Task: estimate the DFT-r2SCAN result for LiPt2 (Fd-3m, cubic).
Answer: ħω_p 5.75 eV, Fermi-surface rms average of v_F 7.88 ×10⁵ m/s and ρ·λ 12.5 ×10⁻¹⁶ Ω m²